First-principles data

Calculations on C15 Pt2La with GGA-PBE yield a density of states N(E) averaged over approximately E_F ± 0.2 eV of 0.398 states/eV per atom.